{"formula": "Ir₃Al/amorphous HfO₂ interface", "xc": "r²SCAN with HSE06 band edges", "remark": "a learned potential made the glass; doubtful", "hole barrier [eV]": 3.441}
{"formula": "InSb₂S₄Cl", "sg": "C2/m", "case": "point defect Vac_{Cl}", "xc": "DD-RSH-CAM", "remark": "further charges may be stable", "transition level above valence band (+1/-1) [eV]": 2.23, "transition level below conduction band (+1/-1) [eV]": 0.08}
{"formula": "Ba₂Al", "sg": "C2/m", "case": "(010)-oriented surface, 6.8 Å slab", "xc": "vdW-DF2", "work function [eV]": 2.70}
{"formula": "Pt₂AgZn", "sg": "P4/mmm", "xc": "PET-OMat-S (machine-learned potential)", "formation energy [eV/atom]": -0.30}